r2SCAN with spin–orbit coupling run on Mn2FeC (space group P21/c, #14) finished: spin magnetisation = 0.57 T
r2SCAN with spin–orbit coupling run on kagome iron monostannide (space group P6/mmm, #191) finished: spin magnetisation = 0.77 T
r2SCAN with spin–orbit coupling run on NbNi12Al3 (space group P4/mmm, #123) finished: spin magnetisation = 0.11 T
r2SCAN with spin–orbit coupling run on V2Co9Ga (space group P4/mmm, #123) finished: spin magnetisation = 0.71 T
r2SCAN with spin–orbit coupling run on Ni2PtAu (space group P4/nmm, #129) finished: spin magnetisation = 0.41 T
r2SCAN with spin–orbit coupling run on La3MnNi8 (space group R3m) finished: spin magnetisation = 0.33 T
r2SCAN with spin–orbit coupling run on NiPd2Cu (space group R-3m, #166) finished: spin magnetisation = 0.28 T
r2SCAN with spin–orbit coupling run on ZrVPd6 (space group P4/mmm, #123) finished: spin magnetisation = 0.16 T
r2SCAN with spin–orbit coupling run on Ni4PdCu (space group C2/m) finished: spin magnetisation = 0.52 T
r2SCAN with spin–orbit coupling run on MnV5O12 (space group C2, #5) finished: spin magnetisation = 0.38 T
r2SCAN with spin–orbit coupling run on Rh5Pt7 (space group C2/m, #12) finished: spin magnetisation = 0.39 T